DFT (r2SCAN) run on hexagonal Zr4B6S in P-6m2, hexagonal finished: E_form = -1.2 eV atom⁻¹
SCAN run on ZrCuSn in P-6m2 finished: E_form = -0.5 eV atom⁻¹
DFT (r2SCAN) run on tetragonal Ni4IrPt4 in I4/mmm, tetragonal finished: E_form = -0.1 eV atom⁻¹
DFT (LDA) run on Be2Zn2S3Se in P3m1 finished: E_form = -0.9 eV atom⁻¹